DFT results

monoclinic IrIn15Se16S8 (space group Cm)
functional: r²SCAN+rVV10
volume of the conventional unit cell: 2589 Å³
number of formula units Z: 2

tetragonal LuSeF (space group P4/nmm)
functional: rev-vdW-DF2
volume of the conventional unit cell: 100.9 Å³
number of formula units Z: 2

monoclinic AlGa3N4 (space group Cm)
functional: DFT (PBE)
volume of the conventional unit cell: 183.8 Å³
number of formula units Z: 2

cubic Na2O (space group Fm-3m)
functional: DFT (r2SCAN)
volume of the conventional unit cell (Z = 4): 166.2 Å³

Na2LiAgCl4 (space group R-3m)
functional: DFT (PBE)
volume of the conventional unit cell (hexagonal axes, Z = 3): 518.6 Å³

orthorhombic Si15C (space group Amm2)
functional: DFT (PBE)
volume of the conventional unit cell: 606.5 Å³
number of formula units Z: 2
volume per atom: 18.95 Å³

orthorhombic Sc4Sr2S5O3 (space group Amm2)
functional: DFT (PBEsol)
volume of the conventional unit cell: 496.5 Å³
number of atoms in the cell: 28
volume per atom: 17.73 Å³

ZrSn2Se6 (space group C2/m)
functional: r²SCAN+D3(BJ)
volume of the conventional unit cell (Z = 2): 473.9 Å³